First-principles data

Q: What does r2SCAN+rVV10 with HSE06 band edges give for Pm-3m TlBr(110) on Pm-3m SrTiO3(110)?
A: The band offset VBM(TlBr) − VBM(SrTiO₃) is 0.975 eV and the band offset CBM(TlBr) − CBM(SrTiO₃) is -0.510 eV.

Task: estimate the r2SCAN+rVV10 result for BiLa₄NSe₂ (space group No. 63).
Answer: lightness (L*) 61, CIELAB red-green coordinate a* -2, b* coordinate in CIELAB colour space -3 and CIE 1976 a,b chroma 4